Compound, Symmetry, Theory, Real relative permittivity (n² − k²) at 633 nm, Imaginary relative permittivity (2nk) at 633 nm
Ni₆SiB₂, No. 71, r²SCAN, -5.1, 19
eta-Ti₃NiAl₂O, -, r²SCAN, -0.60, 18